We ran MACE-MPA-0 (machine-learned potential) on Sn3Si7 (space group R3m) and found that its lowest optical phonon at the zone centre (negative if imaginary) is 42.00 cm⁻¹.

We ran DFT (PBEsol) on orthorhombic Ge2SiN4 (space group Imma, orthorhombic) and found that its lowest optical phonon at the zone centre (negative if imaginary) is 176.1 cm⁻¹, its mean lattice thermal conductivity at 300 K is 54.87 W/(m K) and its mean lattice thermal conductivity at 300 K with a single isotope of each element is 58.77 W/(m K).

We ran r2SCAN+D3(BJ) on Cd3InAlS6 (space group R3m) and found that its lowest optical phonon at the zone centre (negative if imaginary) is 23.53 cm⁻¹.

We ran MACE-MPA-0 (machine-learned potential) on tetragonal Mg2Zr2Cd (space group I4/mmm, tetragonal) (on the lattice of Mg2Zr2Zn) and found that its lowest optical phonon at the zone centre (negative if imaginary) is 94.65 cm⁻¹.

When hexagonal barium oxide (BaO) (space group P6_3/mmc, hexagonal) (at 2 GPa) is calculated with DFT (PBEsol), the lowest optical phonon at the zone centre (negative if imaginary) is 73.52 cm⁻¹.

We ran MACE-MPA-0 (machine-learned potential) on orthorhombic AlYGaSn (space group Pmmm, orthorhombic) and found that its lowest optical phonon at the zone centre (negative if imaginary) is 50.38 cm⁻¹.

When tetragonal RhIn2 (space group P4/mmm, tetragonal) (on the lattice of CoIn2) is calculated with hybrid DFT (HSE06), the lowest optical phonon at the zone centre (negative if imaginary) is 103.8 cm⁻¹.

When rhombohedral MgHfN2 (space group R-3m, rhombohedral) is calculated with DFT (r2SCAN), the lowest optical phonon at the zone centre (negative if imaginary) is 156.4 cm⁻¹.